Calculated properties

compound & symmetry & theory & relative contribution of acoustic phonons to the resistivity for conduction electrons, to the nearest 5 per cent [%] & electron momentum scattering time [fs] & μ$_{e}$ (best axis, full e–ph matrix elements) [cm²/Vs] & abs(S) at n$_{e}$ = 10¹⁸ cm⁻³ (same model) [μV K⁻¹] & m*$_{DOS}$ (electrons, HSE06 bands) [m_e] & μ$_{e}$ ⊥ c (tetragonal, trigonal or hexagonal) [cm²/Vs] \\
\hline
rhombohedral K$_{3}$Ag$_{3}$As$_{2}$ & R$\bar{3}$m & PBEsol, with HSE06's band energies & 0.00 & 22 & 190 & 380 & 0.43 & 190 \\